Computed values

According to r2SCAN+rVV10, InWTi2 in Fm-3m has a bulk modulus of 163 GPa.

At the r2SCAN+U level, delafossite AgFeO2 in R-3m (at 600 K) shows a frequency below which heat is carried (50%) of 99 cm-1 and a frequency below which heat is carried (90%) of 261 cm-1.

At the r²SCAN level, Ru4Co2V2Ta3TiCaSb7 in R3m shows a lattice thermal conductivity along a at 300 K by the Boltzmann equation in r2SCAN of 8.87 W/(m K), a lattice thermal conductivity along b at 300 K by the Boltzmann equation in r2SCAN of 8.87 W/(m K), a lattice thermal conductivity along c at 300 K by the Boltzmann equation in r2SCAN of 2.60 W/(m K), a free path beyond which half of the heat is carried at 300 K by the Boltzmann equation in r2SCAN of 47.8 nm, a mean lattice thermal conductivity with one isotope of each element at 300 K by the Boltzmann equation in r2SCAN of 6.84 W/(m K) and a share of the heat-carrying phonons' scattering that is by four-phonon collisions at 300 K by the Boltzmann equation in r2SCAN of 3.3 %.

At the r²SCAN level, InIr5Y2Si2 in P4/mbm shows an interband ε2 (0.5 eV) of 45, an interband ε2 (0.75 eV) of 38, an interband ε2 (1 eV) of 28, an interband ε2 (1.25 eV) of 20, an interband ε2 (1.5 eV) of 18 and an interband ε2 (2 eV) of 14.

At the r²SCAN level, PdDyAs in Pnma shows an elastic constant (C11) of 166 GPa, an elastic constant (C12) of 81.0 GPa, an elastic constant (C13) of 68.0 GPa, an elastic constant (C22) of 195 GPa, an elastic constant (C23) of 101 GPa and an elastic constant (C33) of 205 GPa.

At the r²SCAN level, Zn9Au2Y3 in Immm shows an interband ε2 (0.5 eV) of 85, an interband ε2 (0.75 eV) of 62, an interband ε2 (1 eV) of 48, an interband ε2 (1.25 eV) of 36, an interband ε2 (1.5 eV) of 27 and an interband ε2 (2 eV) of 19.

At the r²SCAN level, Nb5LiO8 in P2_1/c shows a mean Bader charge (Li) of 0.91 e, a mean Bader charge (Nb) of 1.85 e and a mean Bader charge (O) of -1.27 e.

At the r2SCAN with spin–orbit coupling level, mobile holes (h⁺) in NaKO in P4/nmm shows a highest power factor over relaxation time (300 K) of 14 ×10¹⁰ W/(m K² s), a highest power factor over relaxation time (600 K) of 26 ×10¹⁰ W/(m K² s) and a highest power factor over relaxation time (900 K) of 28 ×10¹⁰ W/(m K² s).

According to r²SCAN, Pd9Hf2Ca in P4/mmm (remark: metallic, and in good metals electrons carry most of the heat) has a bulk over shear modulus of 2.16, a longitudinal sound speed of 4.65 km/s, a transverse sound speed of 2.49 km/s, a mean sound speed of 2.78 km/s, a Debye temperature of 327 K and a minimum lattice thermal conductivity of 0.84 W/(m K).

At the r²SCAN level, TaHf4N4 in I4/m shows a volume of 12 Å³ per atom.

At the r2SCAN+rVV10 level, amorphous (SiO2)0.667(P2O5)0.2(K2O)0.133 (remark: a learned potential made the glass) shows a Cahill-Pohl minimum thermal conductivity at 300 K of 0.87 W/(m K), a Cahill-Pohl minimum thermal conductivity at high temperature of 0.95 W/(m K), a longitudinal speed of sound of 4.74 km/s and a transverse speed of sound of 2.80 km/s.

According to r²SCAN, PtSrGeO5 in C2/c has a density of 7.02 g/cm³.

According to r²SCAN, ordered CdTe0.25S0.75 in P-43m has a shear modulus of 16 GPa and a Young's modulus of 44 GPa.

At the r2SCAN+rVV10 level, PtCo3Fe2 in P-3m1 (remark: doubtful: it includes the strain energy of another functional's geometry) shows a formation energy of -0.1 eV per atom.

At the r²SCAN level, In2AuAg8 in C2/m shows a states at the Fermi level of 0.26 per eV per atom.

At the r²SCAN level, AgNi2Y3 in P4/mmm shows a lowest optical phonon at the zone centre (negative if imaginary) of 55.58 cm⁻¹.